Crystal & Space group & Method & Remark & Result \\
\hline
AgAu$_2$Sn & Cmc2$_1$ & DFT (PBEsol) & - & unit cell volume (16 atoms) 304.3 Å³; volume per atom 19.02 Å³ \\
In$_2$HfCl$_2$Br$_4$ & C2/m & MACE-MPA-0 (machine-learned potential) & - & unit cell volume (Z = 2) 627.5 Å³; volume per atom 34.86 Å³ \\
Ca$_3$HfZr$_2$O$_9$ & Cmmm & DFT (PBEsol) & - & unit cell volume (Z = 2) 410.0 Å³ \\
Na$_2$InAlTe$_4$ & I$\bar{4}$ & HSE06+D3 & - & unit cell volume 522.4 Å³; number of formula units Z 2; volume per atom 32.65 Å³ \\
orthorhombic calcium zirconium oxide & Pnma & DFT (r2SCAN) & - & unit cell volume 258.0 Å³; number of formula units Z 4; volume per atom 12.90 Å³ \\
LaPu2B6C3 & R-3m & SOGGA & not the ground state & unit cell volume (hexagonal axes) 404.2 Å³; number of formula units Z 3; volume per atom 11.23 Å³ \\
Sc$_7$Hf$_{12}$TiMo$_4$N$_{24}$ & P1 & DFT (r2SCAN) & - & unit cell volume 535.7 Å³; number of formula units Z 1 \\
Al$_3$GaS$_4$F$_4$ & P3m1 & rVV10 & - & unit cell volume (12 atoms) 232.1 Å³ \\
Ca$_3$Sb & Cmcm & DFT (r2SCAN) & - & unit cell volume 5558 Å³; number of atoms in the cell 160; volume per atom 34.74 Å³ \\
Sr$_2$MnRhO$_6$ & I4/m & r2SCAN+U & - & unit cell volume 231.8 Å³; number of formula units Z 2 \\
AcAgOS & P4/nmm & CAM-B3LYP & - & unit cell volume (Z = 2) 165.5 Å³ \\
L12 Pt3Zn & Pm-3m & SevenNet-l3i5 (machine-learned potential) & - & unit cell volume (4 atoms) 60.97 Å³; volume per atom 15.24 Å³ \\
Ta$_3$MoCo$_2$Cu$_2$ & P4mm & DFT (PBEsol) & - & unit cell volume 111.8 Å³; number of formula units Z 1 \\
ZrW$_2$S$_6$ & C2/m & vdW-DF2 & - & unit cell volume 397.2 Å³; number of atoms in the cell 18 \\
Be$_3$VN$_3$ & P$\bar{6}$m2 & DFT (r2SCAN) & - & unit cell volume (7 atoms) 50.47 Å³ \\
SnHgCu₂Te₂Se₂ & C2 & r2SCAN+rVV10 & - & unit cell volume 430.6 Å³; number of atoms in the cell 16 \\
Ti$_2$SnS$_3$Se$_3$ & P3m1 & rVV10 & - & unit cell volume 202.6 Å³; number of atoms in the cell 9; volume per atom 22.51 Å³ \\
Ga$_2$Al$_2$SbAs$_3$ & Amm2 & BLYP+D3(BJ) & - & unit cell volume 391.8 Å³; number of formula units Z 2; volume per atom 24.49 Å³ \\
Co$_2$NiPt$_2$ & Amm2 & PET-OMat-S (machine-learned potential) & - & unit cell volume (Z = 4) 259.0 Å³ \\
TlIn$_3$O$_4$(OH)$_4$ & P$\bar{1}$ & HSE06+D3 & - & unit cell volume 159.4 Å³; number of atoms in the cell 16 \\
InOF & F-43m & DFT (r2SCAN) & - & unit cell volume 140.9 Å³; number of atoms in the cell 12 \\
Zr$_2$MoIn & P4/mmm & DFT (r2SCAN) & - & unit cell volume 81.83 Å³; number of formula units Z 1 \\
Fe$_5$Si & P$\bar{6}$2m & DFT (PBEsol) & - & unit cell volume (6 atoms) 61.27 Å³ \\
Rb$_2$VRh$_3$As$_4$ & Cmme & DFT (PBEsol) & - & unit cell volume (Z = 4) 891.2 Å³; volume per atom 22.28 Å³ \\